Simulation summary

compound; space group; method; result
Nb4W; I4/m; vdW-DF3-opt2; "volume of the unit cell 172.8 Å³; number of formula units Z 2"
Sr6TaO8; Fm-3m; SevenNet-l3i5 (machine-learned potential); volume of the unit cell (Z = 4) 1082 Å³
Hf4TaN4; I4/m; r²SCAN; "volume of the unit cell 224.6 Å³; number of formula units Z 2"
LaVI5O16; P21/c; vdW-DF2; "volume of the unit cell 1536 Å³; number of formula units Z 4"
MgMn3Se4; P-4m2; GGA-PBEsol; "volume of the unit cell 190.7 Å³; number of formula units Z 1"
Cr8N; P42/mnm; HSE; volume of the unit cell (18 atoms) 190.7 Å³
TbGaF6; Imma; GGA-PBE; "volume of the unit cell 682.9 Å³; number of atoms in the cell 32"
NbVFe4; F-43m; r²SCAN; "volume of the unit cell 312.2 Å³; number of atoms in the cell 24"
vanadium aluminum carbide MAX phase; P63/mmc; PET-OMat-S (machine-learned potential); "volume of the unit cell 96.16 Å³; number of formula units Z 2"
ZrNb; Pmm2; PET-OMat-S (machine-learned potential); volume of the unit cell (8 atoms) 163.4 Å³
ordered Cd0.5Hg0.5S0.75Te0.25; Pm; PBEsol+D3(BJ); "volume of the unit cell (8 atoms) 210.6 Å³; volume per atom 26.32 Å³"
K2P2S6; Immm; optB86b-vdW; volume of the unit cell (20 atoms) 504.6 Å³